Formula & Space group & Theory & Remark & Result \\
\hline
rhombohedral Ni$_{2}$Pd$_{3}$ & R$\bar{3}$m & DFT (r2SCAN) & - & total magnetic moment per formula unit 0.00 μ_B \\
hexagonal Y$_{6}$FeSe$_{2}$ & P$\bar{6}$2m & DFT (r2SCAN) & - & total spin moment 0.98 μB/formula unit \\
monoclinic LiGdSi$_{2}$N$_{4}$ & Pc & DFT (r2SCAN) & the magnetic order is undecided & magnetic moment 0.00 μB/formula unit \\
ZrRu3B2 & P6/mmm & DFT (r2SCAN) & - & total magnetic moment 0.00 μB/formula unit \\
tetragonal Yb$_{3}$InP & P4/mmm & DFT (r2SCAN) & - & net moment per formula unit 0.00 μB \\
tetragonal MgMnPt$_{2}$N & P4/mmm & LAK & not the ground state & net magnetic moment 3.80 μB per formula unit \\
AgCoF5 & C2/m & r2SCAN+U & - & magnetic moment 0.00 μB per formula unit \\
tetragonal MoSiO$_{5}$ & P4/n & DFT (r2SCAN) & - & total spin moment 0.00 μB/formula unit \\